First-principles data

Q: What does PBEsol on HSE06 bands with spin–orbit coupling give for InGaAl2N4 (space group I-42m) (+1.2% biaxial strain in the (001) plane)?
A: The mean mobility of electrons over crystal directions at 300 K is 942.0 cm2/V·s, the average electron mobility in the strained plane at 300 K is 995.8 cm2/V·s, the out-of-plane electron mobility at 300 K under in-plane strain is 834.4 cm2/V·s, the direction-averaged hole drift mobility at 300 K is 59.06 cm2/V·s, the in-plane averaged hole mobility μh (strained plane, T = 300 K) is 58.59 cm2/V·s and the 300 K hole mobility in the direction normal to the strained plane is 60.01 cm2/V·s.

Experimentally, unstrained ZnS (phase not stated) has an electron mobility of 160 cm²/(V s). Experimentally, unstrained ZnS (β, zincblende, F-43m) has a hole mobility of 10 cm²/(V s).
Task: estimate the PBEsol on HSE06 bands with spin–orbit coupling result for wurtzite ZnS (space group P6₃mc) (-1.5% strain applied along the [11̄00] axis).
Answer: mean mobility of electrons over crystal directions at 300 K 442.0 cm2/V·s, μe along the stress axis at 300 K 423.6 cm2/V·s, electron mobility μe at 300 K averaged over directions normal to the stress axis 451.2 cm2/V·s, direction-averaged hole drift mobility at 300 K 53.02 cm2/V·s, μp (∥ stress, 300 K) 95.09 cm2/V·s and 300 K mobility of holes averaged over directions perpendicular to the stress 31.98 cm2/V·s

Q: What does PBEsol on HSE06 bands with spin–orbit coupling give for BeS (space group P42/mnm) (+0.5% uniaxial strain along [001])?
A: The mean mobility of electrons over crystal directions at 300 K is 381.3 cm2/V·s, the μe along the stress axis at 300 K is 341.1 cm2/V·s, the electron mobility μe at 300 K averaged over directions normal to the stress axis is 401.4 cm2/V·s, the direction-averaged hole drift mobility at 300 K is 107.9 cm2/V·s, the μp (∥ stress, 300 K) is 83.78 cm2/V·s and the 300 K mobility of holes averaged over directions perpendicular to the stress is 120.0 cm2/V·s.

Q: What does PBEsol on HSE06 bands with spin–orbit coupling give for Ge₅Si (space group P3m1)?
A: The mean mobility of electrons over crystal directions at 300 K is 1377 cm2/V·s, the electron mobility perpendicular to the c axis at 300 K is 1307 cm2/V·s, the electron mobility μe in the c direction at 300 K is 1518 cm2/V·s, the direction-averaged hole drift mobility at 300 K is 1983 cm2/V·s, the hole mobility perpendicular to the c axis at 300 K is 2259 cm2/V·s and the 300 K hole mobility along the crystallographic c axis is 1431 cm2/V·s.

Q: What does PBEsol on HSE06 bands with spin–orbit coupling give for Ba3As2 (space group P-3m1)?
A: The mean mobility of electrons over crystal directions at 300 K is 72.02 cm2/V·s, the electron mobility perpendicular to the c axis at 300 K is 73.59 cm2/V·s, the electron mobility μe in the c direction at 300 K is 68.89 cm2/V·s, the direction-averaged hole drift mobility at 300 K is 48.83 cm2/V·s, the hole mobility perpendicular to the c axis at 300 K is 25.39 cm2/V·s and the 300 K hole mobility along the crystallographic c axis is 95.69 cm2/V·s.